Calculated properties

r²SCAN+U predicts that scandium tungsten oxide (ScWO4) in Cmmm has a total magnetic moment of 0.00 μB/formula unit.
r2SCAN meta-GGA gives YTi2Fe9 intermetallic in R-3m a total magnetic moment of 17.60 μB/formula unit.
r2SCAN meta-GGA gives vanadium iron silicide (V3Fe3Si2) in R-3m a total magnetic moment of 0.00 μB/formula unit.
PBE0 predicts that ecandrewsite (zinc metatitanate) has a total magnetic moment of 0.00 μB/formula unit.
r2SCAN meta-GGA predicts that WRe3C2 in P3m1 has a total magnetic moment of 0.00 μB/formula unit.
r²SCAN+rVV10 gives samarium aluminate perovskite (remark: 4f moments left out) a total magnetic moment of 0.00 μB/formula unit.
DFT (PBEsol) gives Fe2Co2Ni intermetallic in I4mm (remark: another spin order may be lower) a total magnetic moment of 8.61 μB/formula unit.
r2SCAN meta-GGA gives Li3La2(BO3)3 in P2_1/c a total magnetic moment of 0.00 μB/formula unit.
DFT (PBEsol) predicts that FeCo2Ir2ZnGa2 in P-4m2 (remark: another spin order may be lower) has a total magnetic moment of 4.68 μB/formula unit.
DFT (PBEsol) gives tantalum beryllium boride (TaBeB) in P-6m2 a total magnetic moment of 0.00 μB/formula unit.
r2SCAN meta-GGA gives Cu5Si2S in Cmcm a total magnetic moment of 0.00 μB/formula unit.
r2SCAN meta-GGA gives sodium zinc germanide (NaZnGe) in P6_3/mmc a total magnetic moment of 0.00 μB/formula unit.
HSE06 hybrid DFT gives bismuth molybdenum oxide (Bi14Mo5O36) in C2 a total magnetic moment of 0.00 μB/formula unit.
rVV10+U predicts that lithium magnesium cobalt fluoride (Li2MgCoF6) in R3 (remark: another spin order may be lower) has a total magnetic moment of 3.0 μB/formula unit.
r²SCAN+U gives FeCrTeO6 in P4_2nm a total magnetic moment of 2.00 μB/formula unit.
DFT (PBE) gives CoAsO4 in P2_1/c a total magnetic moment of 0.00 μB/formula unit.
DFT (PBEsol) gives Ga3V3As8 in P-6 (remark: another spin order may be lower) a total magnetic moment of 0.80 μB/formula unit.
r2SCAN meta-GGA gives α-zinc pyrovanadate a total magnetic moment of 0.00 μB/formula unit.
optB88-vdW gives Fe2PtAu3Ir2 intermetallic in Pmmm (remark: another spin order may be lower) a total magnetic moment of 8.31 μB/formula unit.
r2SCAN meta-GGA gives Y5Rh4Ir intermetallic in P4/mmm a total magnetic moment of 0.18 μB/formula unit.
r2SCAN meta-GGA gives Ba2Rh2Sn in C2/c a total magnetic moment of 0.00 μB/formula unit.
r2SCAN meta-GGA predicts that reidite (zirconium silicate) in I4_1/a has a total magnetic moment of 0.00 μB/formula unit.
r²SCAN+D3(BJ) predicts that aluminum vanadium selenide (AlVSe4) in P2/m has a total magnetic moment of 0.48 μB/formula unit.
r2SCAN meta-GGA gives manganese vanadium oxide (MnVO4) in Cmmm (remark: doubtful) a total magnetic moment of 4.00 μB/formula unit.